## Cs3Pm3PuS8 (R-3m)
r2SCAN+rVV10 shifted to the HSE06 gap results
remark: 4f levels left out
calculated onset above band gap: 0.24 eV
onset of direct absorption at 10 per μm: 4.03 eV
direct absorption at 589 nm: 0.00 per μm
efficiency of an ideal solar cell 0.5 μm thick by direct absorption: 13.2 %

## Ho2LuN3 (P-3m1)
r2SCAN shifted to the HSE06 gap results
remark: 4f levels left out
calculated onset above band gap: 0.55 eV
onset of direct absorption at 10 per μm: 1.51 eV
direct absorption at 589 nm: 21 per μm
efficiency of an ideal solar cell 0.5 μm thick by direct absorption: 16.8 %

## BaLaAgSe$_3$ (No. 63)
r2SCAN+rVV10 shifted to the HSE06 gap results
calculated onset above band gap: 0.54 eV
onset of direct absorption at 10 per μm: 3.48 eV
direct absorption at 589 nm: 0.00 per μm
efficiency of an ideal solar cell 0.5 μm thick by direct absorption: 6.6 %

## C$_{17}$H$_{16}$N$_2$O$_3$ (No. 2)
r2SCAN+rVV10 shifted to the HSE06 gap results
calculated onset above band gap: 0.09 eV
onset of direct absorption at 10 per μm: 4.03 eV
direct absorption at 589 nm: 1.5 per μm
efficiency of an ideal solar cell 0.5 μm thick by direct absorption: 9.7 %

## CaAg2SiSe4 (I222)
r2SCAN+rVV10 shifted to the HSE06 gap results
calculated onset above band gap: 1.48 eV
onset of direct absorption at 10 per μm: 3.01 eV
direct absorption at 589 nm: 0.53 per μm
efficiency of an ideal solar cell 0.5 μm thick by direct absorption: 6.0 %

## K$_2$Cu$_2$TiTe$_4$ (No. 21)
r2SCAN+rVV10 shifted to the HSE06 gap results
calculated onset above band gap: 0.52 eV
onset of direct absorption at 10 per μm: 2.15 eV
direct absorption at 589 nm: 7.0 per μm
efficiency of an ideal solar cell 0.5 μm thick by direct absorption: 19.3 %

## KMnAlH$_6$ (No. 187)
r2SCAN shifted to the HSE06 gap results
calculated onset above band gap: 0.26 eV
onset of direct absorption at 10 per μm: 2.64 eV
direct absorption at 589 nm: 0.00 per μm
efficiency of an ideal solar cell 0.5 μm thick by direct absorption: 10.4 %

## LiNiPaS$_3$ (No. 11)
r2SCAN shifted to the HSE06 gap results
calculated onset above band gap: 0.13 eV
onset of direct absorption at 10 per μm: 1.12 eV
direct absorption at 589 nm: 38 per μm
efficiency of an ideal solar cell 0.5 μm thick by direct absorption: 18.9 %